Computed values

formula, symmetry, theory, result
α-beryllium hydride, Ibam, revPBE+D3, unit cell volume (Z = 12) 245.5 Å³
Mo4CrSi3, I4/mcm, SG4, unit-cell volume (Z = 4) 432.4 Å³; volume per atom 13.51 Å³
Ba2CdTeO6, Fm-3m, GGA-PBE, unit-cell volume (Z = 4) 606.0 Å³
InSbTe3, R3m, PBE+D3(BJ), "conventional cell volume (hexagonal axes, Z = 3) 461.9 Å³"